MoVTe4 (space group P-6m2, no. 187) by PBEsol+SOC → total spin moment 0.92 μB per formula unit
Li2CdGe (space group P6_3/mmc, no. 194) by DFT-r2SCAN → total spin moment 0.00 μB per formula unit
Cu2InNiF8 (space group Cmmm, no. 65) by DFT-HSE06 (remark: doubtful: the cells may be in different spin or electronic states, so their differences needn't come from the stated change; another spin order may be lower) → total spin moment 3.0 μB per formula unit
TaMo2CrN2 (space group P4mm, no. 99) by DFT-r2SCAN (remark: another spin order may be lower) → total spin moment 2.07 μB per formula unit
Mg2CoAs2O8 (space group P-1, no. 2) by DFT-PBEsol (remark: another spin order may be lower) → total spin moment 3.00 μB per formula unit
MgAuP (space group Pnma, no. 62) by DFT-r2SCAN → total spin moment 0.00 μB per formula unit
Na5FeO4 (space group Pmmn, no. 59) by DFT-r2SCAN (remark: other calculations of this phase find no net moment) → total spin moment 5.0 μB per formula unit
LaHgF5 (space group P-6m2, no. 187) by DFT-r2SCAN → total spin moment 0.00 μB per formula unit
CeB6 (space group Pm-3m, no. 221) by rVV10 → total spin moment 0.00 μB per formula unit
KF2 (space group I4/mmm, no. 139) by PBE0 → total spin moment 1.00 μB per formula unit
GdSbO4 (space group P2/c, no. 13) by optB86b-vdW+U+SOC (remark: another spin order may be lower) → total spin moment 6.93 μB per formula unit
Mo3VS8 (space group P-6m2, no. 187) by DFT-PBEsol → total spin moment 0.63 μB per formula unit